Simulation summary

Compound	Space group	Case	Method	Remark	Seebeck coefficient (1e+18 cm⁻³ doping, 900 K) [uV/K]	Seebeck coefficient (1e+19 cm⁻³ doping, 900 K) [uV/K]	Seebeck coefficient (1e+20 cm⁻³ doping, 900 K) [uV/K]	Seebeck coefficient (1e+21 cm⁻³ doping, 900 K) [uV/K]
H₄K₂Pt	#136	holes	HSE06+SOC	The holes are so heavy that they may hop rather than move in bands, which the calculation assumes	855	657	458	256
α-O₇P₂Sr₂	-	holes	r2SCAN+SOC	-	762	564	366	171